Calculated properties

amorphous Zr–Ta–O (22.6 at.% Zr, 9.2 at.% Ta and 68.2 at.% O) by r²SCAN+rVV10 (remark: a learned potential made the glass; this method failed its lab check; its conductivities tend to be low) => Allen–Feldman κ at 100 K 0.438 W/(m K), Allen–Feldman κ at 150 K 0.618 W/(m K), Allen–Feldman κ at 200 K 0.749 W/(m K), Allen–Feldman κ at 250 K 0.843 W/(m K), Allen–Feldman κ at 400 K 0.994 W/(m K), Allen–Feldman κ at 500 K 1.04 W/(m K)
Th<sub>2</sub>BeSiC in #11 by r2SCAN meta-GGA => cell volume per atom 19.7 Å³ per atom
Nb5Ru10ZnB4 in P4/m, tetragonal by r2SCAN meta-GGA => real permittivity ε′ at 633 nm 20, ε″(633 nm) 30
LaRuIn in #62 by r2SCAN meta-GGA => spectral reflectance R(λ) at 450 nm 58 %, spectral reflectance R(λ) at 550 nm 56 %, spectral reflectance R(λ) at 633 nm 55 %, spectral reflectance R(λ) at 650 nm 55 %
wurtzite beryllium selenide in #186 by r²SCAN+rVV10 => E<sub>form</sub> -0.94 eV per atom
Mn<sub>3</sub>FeGe<sub>4</sub> in #146 by r2SCAN meta-GGA (remark: the magnetic order is undecided) => largest atom-resolved magnetic moment 2.79 μB, magnetisation μ<sub>0M</sub> 1.01 T, Fermi-level spin polarization magnitude 7 %, magnetic energy difference ΔE = E<sub>other</sub> − E<sub>FM</sub> (lowest-energy other order) 3 meV per magnetic atom
Cs2CeCl6 in P-3m1, (0001) surface, 6.0 Å film by HSE06 hybrid DFT => surface electron affinity 4.38 eV
hexagonal lanthanum sesquioxide, point defect V<sub>La</sub> by HSE06 hybrid DFT (remark: the host may rearrange around v_La(-1)) => trap level E<sub>t</sub> − E<sub>v</sub> (3-/1-) 1.54 eV, trap depth E<sub>c</sub> − E<sub>t</sub> (3-/1-) 3.77 eV
Rb2PbP4O12 in I-4 by r2SCAN meta-GGA => V<sub>zz</sub>(Rb) -5.14 ×10²¹ V/m², asymmetry parameter of the electric field gradient at Rb 0.25, Rb quadrupolar coupling constant C<sub>Q</sub> (absolute value) 16.6 MHz, max. NQR freq. (Rb) 8.38 MHz, V<sub>zz</sub>(Pb) -1.94 ×10²¹ V/m², asymmetry parameter of the electric field gradient at Pb 0.00
KAgZnBr4 in P21/m by r²SCAN+rVV10 => V<sub>zz</sub>(Zn) 1.78 ×10²¹ V/m², asymmetry parameter of the electric field gradient at Zn 0.57, Zn quadrupolar coupling constant C<sub>Q</sub> (absolute value) 5.25 MHz, max. NQR freq. (Zn) 1.49 MHz
LiNbFeSn in #216 by r2SCAN meta-GGA => DOS effective mass m<sub>d</sub>* of the conduction band 1.0 m₀, effective density of states in the conduction band at 300 K 2.5e+19 per cm³, ΔE to next CB 0.32 eV, hole effective mass m<sub>p</sub>* 0.94 m₀, hole density-of-states effective mass 3.8 m₀, N<sub>v</sub> at 300 K 1.9e+20 per cm³
BaIr<sub>4</sub>S<sub>8</sub> in #12 by HSE06 with spin–orbit coupling => undoped electrical conductivity over relaxation time along the best-conducting direction at 900 K 0.00039 ×10¹⁸ per Ω m s, undoped electrical conductivity over relaxation time along the second principal axis at 900 K 0.00038 ×10¹⁸ per Ω m s, intrinsic conductivity per relaxation time σ/τ at 900 K along the least conductive axis 0.00019 ×10¹⁸ per Ω m s
Sr2CuAgAs2 in P-6m2, (0001) surface, ending in half a plane of Sr over AgAs, from the bulk band edges by HSE06 hybrid DFT (remark: The ionisation energy lies outside the usual range, so it may be wrong) => surface ionization energy 1.38 eV
CaRh<sub>4</sub>P<sub>3</sub> in #123, point defect Fe<sub>Rh</sub>, 1 in 16 by GGA-PBEsol => electronic density of states near the Fermi level (within about 0.4 eV) 0.354 states/eV per atom
Co3Ni in Pmmn by GGA-PBEsol => theoretical band-gap energy 0.00 eV
3R-tantalum carbosulfide, +3% biaxial strain in the (0001) plane by HISS => theoretical band-gap energy 0.00 eV
γ′-tetrairon mononitride by r²SCAN0 => E<sub>form</sub> 0.00 eV per atom [expt.: formation enthalpy = -2.55 kcal/mol (298 K)]
Mg<sub>2</sub>NiNb<sub>2</sub>O<sub>8</sub> in #15 by r²SCAN+U => Mg root mean square displacement (1D RMSD) at 0 K 0.050 Å, Ni root mean square displacement (1D RMSD) at 0 K 0.040 Å, Nb root mean square displacement (1D RMSD) at 0 K 0.032 Å, O root mean square displacement (1D RMSD) at 0 K 0.054 Å
AgCuS (copper silver sulfide) in #62 by HSE06 hybrid DFT => ε<sub>∞</sub> 8.20, refr. index 2.86, birefringence Δn 0.247, sub-bandgap reflectance 0.233, electronic part of the polarisability (α<sub>el</sub>) 9.00 Å³ per formula unit
wurtzite MgTe in P63mc by r2SCAN meta-GGA => bulk modulus B<sub>0</sub> 38 GPa
YFeW2O8 in P-1 by r²SCAN+U => separation of the two highest valence bands in the VBM spin channel 0.69 eV
YCuO3 in Pnma by r²SCAN+U => theoretical E<sub>P</sub> at the smallest direct gap 0.00 eV, theoretical offset of the absorption edge above E<sub>g</sub> 0.25 eV, birefringence at 589 nm 1.095, n at 589 nm 2.89
Sn2Nb2O7 in C2/m by r2SCAN meta-GGA => pressure coefficient of the band gap dE_g/dP -151 meV/GPa, theoretical slope of E<sub>g</sub> versus the natural logarithm of volume 8.64 eV, theoretical direct band gap deformation potential ∂E<sub>g</sub>,dir/∂ln V 8.02 eV, bulk modulus −V(∂P/∂V) 57.1 GPa
Ag<sub>6</sub>W<sub>3</sub>O<sub>8</sub>(TeO<sub>3</sub>)<sub>4</sub> in #15, point defect Mn<sub>Te</sub>, site 8f at 0.08 0.36 0.04 by r²SCAN with HSE06 band edges => unpaired electron number in the q = +2 state 1, unpaired electron number in the q = +1 state 2, unpaired electron number in the q = 0 state 3, unpaired electron number in the q = -1 state 4, unpaired electron number in the q = -2 state 5
Y<sub>12</sub>Ni<sub>5</sub>Al in #71 by r2SCAN meta-GGA (remark: metallic, and in good metals electrons carry most of the heat) => ratio of bulk to shear moduli (K/G) 2.22, longitudinal wave velocity 4.23 km s⁻¹, transverse elastic wave velocity v<sub>t</sub> 2.25 km s⁻¹, average sound velocity 2.51 km s⁻¹, θ<sub>Debye</sub> 257 K, minimum lattice contribution to the thermal conductivity 0.57 W/(m K)
Ba2LaMoO6 in C2/m by r²SCAN+U => E_above_hull 16 meV/atom, calculated density 6.29 g/cm^3
La4RuIn in F-43m by r2SCAN meta-GGA => lightness in the CIE L*a*b* color space 81, CIE a* 1, CIELAB b* 2, C* value in CIELAB color space 2
Ni<sub>5</sub>GeSi in #123 by r2SCAN meta-GGA => calculated density 8.15 g/cm^3, formation energy with respect to competing phases 46 meV/atom, cohesive energy E<sub>c</sub> 4.87 eV per atom, electronic density of states at the Fermi level N(E<sub>F</sub>) 0.19 per eV per atom
Heusler HfPd<sub>2</sub>Sn by r2SCAN meta-GGA => E<sub>form</sub> -0.72 eV per atom
Zr6PdSn2 in P31m, Bi substituting for Sn, 1 in 6 by mBEEF => electronic density of states near the Fermi level (within about 0.4 eV) 0.956 states/eV per atom
Cu<sub>3</sub>POSe<sub>3</sub> in #8, CB electrons by HSE06 with spin–orbit coupling => Seebeck coefficient at 600 K and a carrier concentration of 1e+18 cm⁻³ -470 μV/K, Seebeck coefficient at 600 K and a carrier concentration of 1e+19 cm⁻³ -284 μV/K, Seebeck coefficient at 600 K and a carrier concentration of 1e+20 cm⁻³ -160 μV/K, Seebeck coefficient at 600 K and a carrier concentration of 1e+21 cm⁻³ -72 μV/K
AgMnInTe3 in P1, +1.5% biaxial strain in the (100) plane by GGA-PBEsol => magnetization M 0.00 Bohr magnetons per atom